First-principles data

formula; symmetry; theory; remark; result
Sr23RhHf4O32; Amm2; r2SCAN meta-GGA; -; total magnetic moment 0.00 μB/formula unit
Mn2ZnAl; P4/mmm, #123; DFT (PBEsol); other calculations of this phase find no net moment; net magnetic moment 4.99 μB per formula unit
Ba3Sc2O5Cl2; I4/mmm, #139; r2SCAN meta-GGA; -; total spin moment 0.00 μB per formula unit
anti-ReO3-type sodium nitride; -; r2SCAN meta-GGA; -; magnetic moment 0.00 μB/formula unit
Ru3Co3Rh2; Pmm2, #25; r2SCAN meta-GGA; another spin order may be lower; magnetic moment per formula unit 6.50 μB
Cs6ZnAs2Se; R-3m, #166; r²SCAN+rVV10; -; magnetic moment 0.00 μB/formula unit
Ca4MgRu; C2/c, #15; r2SCAN meta-GGA; -; total spin moment per formula unit 0.00 μB
Ti2FeAu; P4/mmm; r2SCAN meta-GGA; -; magnetic moment per formula unit 0.00 μB
KSbTe2; R-3m; r2SCAN meta-GGA; -; magnetic moment 0.00 μB/formula unit
La2CuAuGa4; Amm2, #38; r2SCAN meta-GGA; -; magnetic moment per formula unit 0.00 μB
LaLuFe2O6; R32, #155; r2SCAN meta-GGA; another spin order may be lower; net moment 8.63 μB/formula unit
plutonium monotelluride; Fm-3m, #225; PBEsol+SOC; other calculations of this phase find no net moment; net magnetic moment 5.27 μB per formula unit
β-manganese monoboride; -; HSE06 hybrid DFT; -; magnetic moment per formula unit 3.10 μB
Ba3Cu2Sc2O5Se2; I4/mmm, #139; r2SCAN meta-GGA; -; net magnetic moment 0.00 μB per formula unit
NiPdTe; P4/nmm, #129; r²SCAN+rVV10; -; net moment per formula unit 0.00 μB
NiCo2Pt; P4/mmm, #123; optB88-vdW; -; net magnetic moment 4.60 μB/formula unit
RuPt3Ni2; P3m1, #156; r2SCAN meta-GGA; another spin order may be lower; magnetic moment per formula unit 2.49 μB
K3O; P6_3/mcm, #193; r²SCAN+D3; -; total magnetic moment per formula unit 0.00 μB
Y2Mn2Ni15; R-3m, #166; r2SCAN meta-GGA; -; total magnetic moment 14.87 μB/formula unit
Nd3NSe3; Pnma, #62; HSE06 hybrid DFT; 4f moments left out; magnetic moment per formula unit 0.00 μB
Mg2TiO4; P4322; r2SCAN meta-GGA; -; total magnetic moment per formula unit 0.00 μB
BeCoAlO4; P4_122, #91; r2SCAN meta-GGA; -; magnetic moment 0.00 μB/formula unit
HgSiO3; P6_3/m, #176; r²SCAN0; -; total spin moment 0.00 μB/formula unit
CsLiPt8Cd2In13; P4/nmm, #129; r2SCAN meta-GGA; -; magnetic moment per formula unit 0.00 μB